First-principles data

[HISS] BaAgBiSeS2 (Pm): unit cell volume = 327.9 Å³, number of atoms in the cell = 12, volume per atom = 27.32 Å³
[optB88-vdW] Ti-Mo-Ni-Al compound TiMoNiAl (F-43m): volume of the unit cell = 226.6 Å³, number of formula units Z = 4
[PBE+D3] InGaSb2 (P3m1): cell volume V (4 atoms) = 131.4 Å³
[r2SCAN] Cd2ZnTe2Se (Cmc21): volume of the conventional unit cell (24 atoms) = 734.4 Å³, volume per atom = 30.60 Å³